Calculated properties

Calculations on KFeP (potassium iron phosphide) in P4/nmm with r²SCAN+rVV10 yield a calculated band gap of 0.00 eV.

With r²SCAN+D3(BJ), we obtain for InSbTe$_{3}$ in R3m (+3% shear strain between [1-100] and [0001]) (remark: doubtful: the gap is so narrow that the bands may be crossed or inverted) a calculated band gap of 0.07 eV.

With HSE, we obtain for SrLi$_{2}$O$_{2}$ (strontium lithium oxide) in I4$_{1}$/amd a calculated band gap of 4.65 eV.

Calculations on HfNbSeSTe2 in P3m1 (2 + 2 superlattice) with rVV10 yield a calculated band gap of 0.00 eV.

Calculations on Pt$_{2}$Ti$_{2}$GeSi in P$\bar{4}$m2 (+2.4% biaxial strain in the (001) plane, other dimensions held) with DFT-LDA yield a calculated band gap of 0.74 eV.

Calculations on Sr$_{3}$CaHf$_{4}$O$_{12}$ (strontium calcium hafnium oxide) in Pm with HSE yield a calculated band gap of 5.91 eV.

With r²SCAN, we obtain for CsAsIF3 in C2/m a calculated band gap of 3.58 eV.

With HSE, we obtain for C12H36Cl3CrO6S6 in R-3 a calculated band gap of 4.78 eV.

Calculations on MnFe$_{4}$Ni$_{15}$ intermetallic in P4/mmm with r²SCAN yield a calculated band gap of 0.00 eV.

With HSE, we obtain for AlGaTeO$_{6}$ in P4$_{2}$nm a calculated band gap of 3.69 eV.

With HSE, we obtain for InAlSe$_{2}$ (indium aluminum selenide) in I$\bar{4}$2d a calculated band gap of 2.03 eV.

With HSE, we obtain for SrAlOsO$_{6}$ (strontium aluminum osmium oxide) in P312 a calculated band gap of 1.52 eV.